With LDA, we obtain for ZrPt3Se6Te2 [P3m1] (remark: doubtful: it includes the strain energy of another functional's geometry) a heat of formation of -0.56 eV/atom.
With r2SCAN, we obtain for CsBiS2O8 [R-3] a heat of formation of -1.66 eV/atom.
With vdW-DF2, we obtain for NbLi5O5 [C2/m] a heat of formation of -2.65 eV/atom.
With r2SCAN, we obtain for Pb3Pd12Hf [P4/mmm] a heat of formation of -0.47 eV/atom.
Calculations on MgGd2O2Se2 [P42/nmc] with r2SCAN yield a heat of formation of -2.78 eV/atom.
With r2SCAN, we obtain for Ru2CuAl3 [Cmmm] a heat of formation of -0.67 eV/atom.
With AM05, we obtain for Pt2NiCo6Ti3 [C2/m] (remark: doubtful: it includes the strain energy of another functional's geometry) a heat of formation of -0.44 eV/atom.
Calculations on KRuTeO6 [P312] with r2SCAN yield a heat of formation of -1.29 eV/atom.
With r2SCAN, we obtain for Ti2PdO6 [P21/c] (nonmagnetic calculation) a heat of formation of -2.35 eV/atom.
With rev-vdW-DF2, we obtain for WCl4 [C2/m] a heat of formation of -1.02 eV/atom. In the lab, WCl4 (C2/m) shows a formation enthalpy of -443.1 kJ/mol (298 K).
Calculations on NiW [Cmcm] with LDA yield a heat of formation of -0.03 eV/atom.
With r2SCAN, we obtain for NpU3Li4S8 [R-3m] a heat of formation of -1.77 eV/atom.